DFT results

According to PBEsol, a $\mathrm{Pd_{Si}}$ center in Y$_{5}$Si$_{3}$ in P6$_{3}$/mcm, no. 193 (1 in every 12 substituted) has a density of states within about 0.4 eV of the Fermi level of 0.751 states/eV per atom.
At the HSE06 level, YNiAl$_{2}$ in P4/mmm, no. 123 shows a density of states within about 0.4 eV of the Fermi level of 0.493 states/eV per atom.